First-principles data

tetragonal Co1 N5 Zr4 [I4/m] / DFT (PBEsol) (remark: not the ground state) / cell volume: 227.8 Å³ / number of atoms in the cell: 20
chalcopyrite BeGeAs2 / HSE06 hybrid DFT / unit cell volume (Z = 4): 315.5 Å³
alpha-PdBi2 / r2SCAN meta-GGA / cell volume V (Z = 4): 308.0 Å³ / volume per atom: 25.67 Å³
Ca3AlN3 [P21/c] / r2SCAN meta-GGA / volume of the conventional unit cell (28 atoms): 407.1 Å³ / volume per atom: 14.54 Å³
HfNi4P2 [P42/mnm] / PET-OMat-S (machine-learned potential) / conventional cell volume (Z = 2): 169.8 Å³
monoclinic Li1 Mn1 O2 [C2/c] / r2SCAN meta-GGA / unit cell volume (Z = 4): 145.9 Å³ / volume per atom: 9.120 Å³
Fe2TiGa [Fm-3m] / r2SCAN meta-GGA / unit-cell volume: 211.8 Å³ / number of formula units Z: 4
monoclinic O4 Rb4 Ru1 [C2/m] / r2SCAN meta-GGA / unit cell volume: 383.1 Å³ / number of atoms in the cell: 18
tetragonal La2 Nb1 O4 [I4/m] / r2SCAN meta-GGA / unit cell volume: 473.2 Å³ / number of formula units Z: 4
tetragonal S1 Se1 Zn2 [P-4m2] / HSE06 hybrid DFT / unit-cell volume: 86.04 Å³ / number of formula units Z: 1 / volume per atom: 21.51 Å³
tetragonal B2 Co1 N2 Ni1 Y2 [P-4m2] / TPSS / cell volume: 90.03 Å³ / number of formula units Z: 1 / volume per atom: 11.25 Å³
cubic Bi2 Cd1 Sn1 [Fm-3m] / r2SCAN meta-GGA / volume of the conventional unit cell (16 atoms): 459.1 Å³
monoclinic Cu3 O5 V1 [P21/m] / r²SCAN+U / unit cell volume (18 atoms): 250.4 Å³ / volume per atom: 13.91 Å³
monoclinic Au1 Br2 Cl1 Na4 [P2/m] / optB88-vdW / cell volume V (Z = 1): 207.5 Å³ / volume per atom: 25.94 Å³
monoclinic As1 Co4 O4 P3 [Cm] / PET-MAD-S 1.6 (machine-learned potential) / volume of the conventional unit cell: 260.5 Å³ / number of formula units Z: 2 / volume per atom: 10.85 Å³
WAg3 [I4/mmm] / EAM (force field) (remark: doubtful: it relaxed to a cell whose proportions differ from the given one's by over 8%) / volume of the unit cell: 137.9 Å³ / number of atoms in the cell: 8